According to DFT (r2SCAN), Ta4Nb3Co6 (R-3m, rhombohedral) has an E_hull of 45 meV atom⁻¹, a cohesive energy (E_coh) of 6.24 eV per atom, a total DOS at the Fermi energy of 0.88 per eV per atom, a γ_bare of 27.0 mJ/(mol K²), a volumetric mass density of 12.14 g/cm3 and a formation energy E_f calculated with spin–orbit coupling (SOC) of -0.129 eV per atom. According to DFT (r2SCAN), SrIrN (P42/mmc, tetragonal) has an E_hull of 0.0 meV atom⁻¹, a cohesive energy (E_coh) of 5.29 eV per atom, a total DOS at the Fermi energy of 0.26 per eV per atom, a γ_bare of 1.83 mJ/(mol K²), a volumetric mass density of 8.76 g/cm3 and a formation energy E_f calculated with spin–orbit coupling (SOC) of -0.711 eV per atom. At the DFT (r2SCAN) level, CaP5 (P21/m) shows an E_hull of 61 meV atom⁻¹, a cohesive energy (E_coh) of 3.62 eV per atom, a total DOS at the Fermi energy of 0.28 per eV per atom, a γ_bare of 3.96 mJ/(mol K²) and a volumetric mass density of 2.61 g/cm3. At the r2SCAN+U level, Ni2PaO6 (C2/m, monoclinic) shows an E_hull of 127 meV atom⁻¹, a total DOS at the Fermi energy of 0.08 per eV per atom, a γ_bare of 1.80 mJ/(mol K²), a volumetric mass density of 7.20 g/cm3 and a formation energy E_f calculated with spin–orbit coupling (SOC) of -1.979 eV per atom.